CoIrAg (I4mm, No. 107) by DFT (r2SCAN) -> unit cell volume 86.32 Å³, number of formula units Z 2
InGaP2 (Pmn21, No. 31) by PET-OMAD-S (machine-learned potential) -> unit cell volume 180.9 Å³, number of formula units Z 2
Nb2Pd8Pt (C2/m, No. 12) by DFT (r2SCAN) -> unit cell volume 335.9 Å³, number of atoms in the cell 22
BaAlGe (P-6m2, No. 187) by DFT (r2SCAN) -> unit cell volume (3 atoms) 85.29 Å³
NaSnS2 (R-3m) by DFT (r2SCAN) -> unit cell volume (hexagonal axes) 264.6 Å³, number of atoms in the cell 12, volume per atom 22.05 Å³
Nb3Br8 (P-3m1) by r2SCAN+rVV10 -> unit cell volume 567.4 Å³, number of atoms in the cell 22
Sc3Zr4N8 (C2/m, No. 12) by r2SCANh -> unit cell volume (30 atoms) 370.8 Å³, volume per atom 12.36 Å³
Ag2ZnSnO4 (P2/m, No. 10) by hybrid DFT (HSE06) -> unit cell volume (8 atoms) 108.6 Å³
Cs2TiF6 (Fm-3m, No. 225) by PBE0 -> unit cell volume 774.4 Å³, number of atoms in the cell 36
MnCoSb2 (P-3m1, No. 164) by DFT (PBE) -> unit cell volume (Z = 1) 75.12 Å³
ScInS2 (R-3m, No. 166) by DFT (r2SCAN) -> unit cell volume (hexagonal axes, 12 atoms) 271.9 Å³
Hf2P3I3 (Pm, No. 6) by r2SCAN+D3(BJ) -> unit cell volume (8 atoms) 213.5 Å³, volume per atom 26.69 Å³
HfSn2S3Se3 (R3) by MACE-MPA-0+D3(BJ) (machine-learned potential) -> unit cell volume (hexagonal axes) 644.5 Å³, number of formula units Z 3
TaCu3 (P63/mmc, No. 194) by DFT (r2SCAN) -> unit cell volume 105.3 Å³, number of atoms in the cell 8
ZrSi (Cmmm, No. 65) by DFT (PBE) -> unit cell volume (Z = 2) 72.97 Å³
Mg2NiAlO5 (Ima2, No. 46) by PBE+U -> unit cell volume 364.3 Å³, number of formula units Z 4
La2NiCu (Amm2) by DFT (r2SCAN) -> unit cell volume 192.6 Å³, number of atoms in the cell 8, volume per atom 24.08 Å³
ordered Ga0.2Al0.8P (Imm2, No. 44) by DFT (PBEsol) -> unit cell volume (20 atoms) 408.1 Å³, volume per atom 20.41 Å³
ScCo2Zn (Cmcm, No. 63) by DFT (r2SCAN) (remark: doubtful: it relaxed to a cell whose proportions differ from the given one's by over 8%) -> unit cell volume 221.1 Å³, number of formula units Z 4, volume per atom 13.82 Å³
Li2MgSiTe2Se2 (P1, No. 1) by r2SCAN+rVV10 -> unit cell volume (8 atoms) 214.1 Å³, volume per atom 26.76 Å³
W5Ta (Cmmm, No. 65) by DFT (PBEsol) -> unit cell volume 191.8 Å³, number of formula units Z 2
SnHgBe2Te4 (P3m1) by DFT (r2SCAN) -> unit cell volume (8 atoms) 239.1 Å³
Ta5Mo (P4/mmm, No. 123) by MS-PBEl -> unit cell volume 103.9 Å³, number of formula units Z 1, volume per atom 17.31 Å³
InAl3As2Sb2 (Pm, No. 6) by DFT-LDA -> unit cell volume 211.5 Å³, number of formula units Z 1